Computed values

With r²SCAN, we obtain for solid Cu10Sn3 a volume change on forming from the elements of -8.57 %, a heat of formation of 2.46 kJ/mol, an energy above competing phases of 32 kJ/mol, a Young's modulus of 135 GPa, a bulk modulus of 128 GPa and a shear modulus of 51 GPa.